Computed values

Task: estimate the r2SCAN+rVV10 result for orthorhombic Ac2LaP3 (Immm).
Answer: splitting of the top two valence bands 0.00 eV

Task: estimate the r2SCAN+U result for cubic Co4Cu3TlO12 (Im-3).
Answer: splitting of the top two valence bands 0.00 eV

Q: What does DFT (r2SCAN) give for monoclinic ScTm2Na3O6 (C2/m)?
A: The splitting of the top two valence bands is 0.00 eV.

Task: estimate the r2SCAN+rVV10 result for vacancy-ordered double perovskite SnCs2Cl6.
Answer: splitting of the top two valence bands 0.00 eV